Simulation summary

AgCuInGaTe4 (space group I-4), Sr(Ag) center by HSE06 -> charge-state transition level (0/+1) referenced to the VBM 1.10 eV, donor ionization energy (0/+1) 0.00 eV
Ba2MgAs2 (space group Cmc2_1), La(Ba) center, site at 0 0.04 0, multiplicity 4, Wyckoff letter a by HSE06 -> charge-state transition level (0/+1) referenced to the VBM 1.44 eV, donor ionization energy (0/+1) 0.02 eV
amorphous silicon-oxygen (33.3 at.% Si and 66.7 at.% O), Pb(Si) center, mean of the individual site values by r²SCAN (remark: the same calculation in HSE06 failed its lab check; a learned potential made the glass) -> charge-state transition level (0/+1) referenced to the VBM -0.32 eV, acceptor ionization energy (-1/0) 3.14 eV, charge-state transition level (-2/-1) referenced to the VBM 4.00 eV
La2Ta3O8S2 (space group Pnnm), F(O) center, site multiplicity 8, Wyckoff letter h, frac. coords 0.21 0.72 0.25 by HSE06 (remark: further charges may be stable) -> charge-state transition level (0/+1) referenced to the VBM 1.22 eV, donor ionization energy (0/+1) 0.58 eV